Calculated properties

| Crystal | Symmetry | Functional | Result |
|---|---|---|---|
| Sc3Ru3Ge2As | P-62m, hexagonal | r2SCAN meta-GGA | elastic stiffness constant C11 292 GPa; elastic stiffness constant C12 104 GPa; elastic stiffness constant C13 110 GPa; elastic stiffness constant C33 236 GPa; elastic stiffness constant C44 108 GPa |
| Mg4ScNb3N8 | R-3m, rhombohedral | r2SCAN meta-GGA | elastic stiffness constant C11 471 GPa; elastic stiffness constant C12 109 GPa; elastic stiffness constant C13 86.3 GPa; elastic stiffness constant C33 411 GPa; elastic stiffness constant C44 122 GPa; elastic stiffness constant C14 11.5 GPa |
| Sr2YGaCr2O7 | Ima2, orthorhombic | r2SCAN+U | elastic stiffness constant C11 164 GPa; elastic stiffness constant C12 58.3 GPa; elastic stiffness constant C13 55.0 GPa; elastic stiffness constant C22 222 GPa; elastic stiffness constant C23 79.0 GPa; elastic stiffness constant C33 247 GPa |
| Ca2MnO3 | P-3m1, trigonal | r2SCAN+U | elastic stiffness constant C11 225 GPa; elastic stiffness constant C12 90.4 GPa; elastic stiffness constant C13 75.5 GPa; elastic stiffness constant C33 232 GPa; elastic stiffness constant C44 69.8 GPa; elastic stiffness constant C14 -12.5 GPa |
| Ta4Nb5Au | P4/mmm, tetragonal | r2SCAN meta-GGA | elastic stiffness constant C11 267 GPa; elastic stiffness constant C12 154 GPa; elastic stiffness constant C13 156 GPa; elastic stiffness constant C33 243 GPa; elastic stiffness constant C44 37.6 GPa; elastic stiffness constant C66 54.7 GPa |
| Na2Co(HPO3)2 | P212121 | r2SCAN+U and HSE06 | elastic stiffness constant C11 141 GPa; elastic stiffness constant C12 40.3 GPa; elastic stiffness constant C13 32.9 GPa; elastic stiffness constant C22 101 GPa; elastic stiffness constant C23 33.5 GPa; elastic stiffness constant C33 75.6 GPa |
| Sr2IrPdAl4 | Amm2 | r2SCAN meta-GGA | elastic stiffness constant C11 119 GPa; elastic stiffness constant C12 56.8 GPa; elastic stiffness constant C13 33.5 GPa; elastic stiffness constant C22 150 GPa; elastic stiffness constant C23 21.7 GPa; elastic stiffness constant C33 81.4 GPa |
| 6H-Ba3LuRu2O9 | - | r2SCAN meta-GGA | elastic stiffness constant C11 225 GPa; elastic stiffness constant C12 80.4 GPa; elastic stiffness constant C13 89.0 GPa; elastic stiffness constant C33 244 GPa; elastic stiffness constant C44 50.1 GPa |